According to mBEEF, Pt3TaSe8 (space group C2/m, #12) (under an applied pressure of 4 GPa) has a density of states within about 0.4 eV of the Fermi level of 0.296 states/eV per atom.